Computed values

At the DFT (r2SCAN) level, Ni<sub>2</sub>SiP in Pmmn, No. 59 shows an occupation n_3d per Ni atom of 8.8, a barycentre of the filled part of the Ni 3d band referenced to the Fermi energy of -2.88 eV, an occupation n_3p per Si atom of 2.8, a barycentre of the filled part of the Si 3p band referenced to the Fermi energy of -4.20 eV, an occupation n_3p per P atom of 3.7 and a barycentre of the filled part of the P 3p band referenced to the Fermi energy of -4.81 eV. At the DFT (r2SCAN) level, Nb4AuInC2 in P-6m2 shows an occupation n_5p per In atom of 2.1, a barycentre of the filled part of the In 5p band referenced to the Fermi energy of -3.27 eV, an occupation n_2p per C atom of 3.1 and a barycentre of the filled part of the C 2p band referenced to the Fermi energy of -4.65 eV.